DFT results

kesterite MgCu2SnSe4
functional: r²SCAN50
cell volume (Z = 2): 383.4 Å³

MgCdGe2As4 (No. 82)
functional: DFT (PBEsol)
unit cell volume: 396.1 Å³
number of formula units Z: 2
volume per atom: 24.75 Å³

Sr2TeBr2 (No. 166)
functional: r²SCAN+D3(BJ)
cell volume V (hexagonal axes, 15 atoms): 554.5 Å³

Rh3NiAl4 (P4/mmm)
functional: DFT (PBEsol)
unit cell volume (Z = 1): 102.4 Å³

bismuth(III) selenide (Bi2Se3) (No. 71)
functional: r²SCAN+rVV10
unit-cell volume (10 atoms): 304.4 Å³

vanadium germanide V5Ge3 (No. 140)
functional: r2SCAN meta-GGA
cell volume: 443.2 Å³
number of atoms in the cell: 32
volume per atom: 13.85 Å³

RbK4AuSb2 (R-3m)
functional: PBEsol+D4+SOC
unit-cell volume (hexagonal axes): 850.1 Å³
number of formula units Z: 3

FeNi intermetallic (No. 166)
functional: PET-OMat-S (machine-learned potential)
volume of the conventional unit cell (hexagonal axes): 67.31 Å³
number of formula units Z: 3

Rb2Zn3Cd5P2As4 (No. 42)
functional: DFT (PBEsol)
cell volume V (64 atoms): 1524 Å³

Hf3TiCu6 (Amm2)
functional: DFT (PBEsol)
volume of the unit cell (20 atoms): 295.9 Å³
volume per atom: 14.79 Å³

calcium nickel nitride (CaNiN) (No. 187)
functional: r²SCAN+rVV10
conventional cell volume (Z = 1): 52.71 Å³
volume per atom: 17.57 Å³

VNi6Pd intermetallic (No. 123)
functional: r2SCAN meta-GGA
unit cell volume: 90.08 Å³
number of formula units Z: 1
volume per atom: 11.26 Å³

TaNbW2Al12 intermetallic (No. 47)
functional: r2SCAN meta-GGA
volume of the conventional unit cell (16 atoms): 244.2 Å³

Ti3Rh2Cu2Al intermetallic (No. 25)
functional: DFT (PBEsol)
cell volume V: 113.8 Å³
number of formula units Z: 1

Rh6Ir3Au intermetallic (No. 123)
functional: r2SCAN meta-GGA
cell volume: 142.5 Å³
number of atoms in the cell: 10
volume per atom: 14.25 Å³

LiSbSe2 (No. 8)
functional: MACE-MPA-0+D3(BJ) (machine-learned potential)
conventional cell volume: 181.9 Å³
number of atoms in the cell: 8